DFT-r2SCAN run on Tutton salt Rb₂Mg(SO₄)₂·6H₂O finished: mean atomic volume = 11.0 Å3/atom
DFT-r2SCAN run on MgNi2RhB [P4/mmm] finished: mean atomic volume = 11.9 Å3/atom
r2SCAN+rVV10 run on LaMg3InAs4 [R3m] finished: mean atomic volume = 25.9 Å3/atom
r2SCAN+rVV10 run on SrCoS₂O₈ [C2/m] finished: mean atomic volume = 12.7 Å3/atom